First-principles data

We ran r²SCAN+U+rVV10 on C16H20MnN2O18 (P-1) and found that its Curie point temperature is 0.098 K, its magnetic transition temperature (MFA) is 0.17 K, its paramagnetic Curie–Weiss temperature is 0.17 K and its magnon bandwidth is 0.036 meV.